DFT results

Q: What does PBE0 give for the nitrogen-gallium pair (N_O–Ga_Zr) in monoclinic ZrO2 (remark: Ga_Zr–N_O(+6) may not be converged)?
A: The transition level above valence band (+6/+4) is 0.78 eV.

Q: What does r2SCAN+rVV10 shifted to the HSE06 gap give for Cs2Zn5(HPO4)6·4H2O [P-1]?
A: The onset of direct absorption at 1 per μm is 7.21 eV, the theoretical onset above band gap is 0.80 eV, the onset of direct absorption at 10 per μm is 8.05 eV, the direct absorption at 589 nm is 0.00 per μm and the efficiency of an ideal solar cell 0.5 μm thick by direct absorption is 0.0 %.

Q: What does r2SCAN give for Mg2Rh2In3 [C2/m]?
A: The volume is 19.6 Å³ per atom.

Task: estimate the r2SCAN+rVV10 with HSE06 band edges result for P-3m1 SrMg2N2(10-11) on P63mc CdSe(11-20).
Answer: valence offset (film less substrate) 0.395 eV and conduction offset (film less substrate) 1.88 eV

Task: estimate the r2SCAN + spin-orbit coupling result for conduction electrons in half-Heusler LiAlGe (remark: The undoped crystal's own electrons and holes change the coefficient by 10 μV/K or more up to 10¹⁸ per cm³ at 300 K, up to 10¹⁹ at 600 K and up to 10²⁰ at 900 K, and the second set's often at heavier doping and lower temperature too. Those values, of which some even have their sign reversed, hang on the gap, and on giving electrons and holes the same relaxation time. r2SCAN usually makes a gap too narrow. HSE06 gives these bands a gap of 0.35 eV).
Answer: Seebeck coefficient at 300 K (doping 1e+18 per cm³) -412 μV/K, Seebeck coefficient at 300 K (doping 1e+19 per cm³) -238 μV/K, Seebeck coefficient at 300 K (doping 1e+20 per cm³) -83 μV/K and Seebeck coefficient at 300 K (doping 1e+21 per cm³) -22 μV/K

Q: What does r2SCAN give for chalcopyrite BeSiN2 (300 K)?
A: The lattice thermal conductivity is 180 W/(m K), the isotopically pure lattice thermal conductivity is 190 W/(m K), the lattice thermal conductivity in 100 nm grains is 69 W/(m K), the lattice thermal diffusivity is 72 mm²/s, the isochoric heat capacity is 2.50 MJ/(m³ K) and the heat capacity weighted anharmonic linewidth percent of frequency is 0.15.

Task: estimate the r2SCAN result for intermetallic Ca2ZnAl [Amm2].
Answer: bulk modulus 34 GPa

Q: What does r2SCAN give for LuMoO4Cl [P-1]?
A: The vibrational free energy (50 K) is 62 meV/atom, the vibrational free energy (100 K) is 59 meV/atom, the vibrational free energy (200 K) is 46 meV/atom, the vibrational free energy (298 K) is 25 meV/atom, the vibrational free energy (600 K) is -78 meV/atom and the vibrational free energy (1000 K) is -269 meV/atom.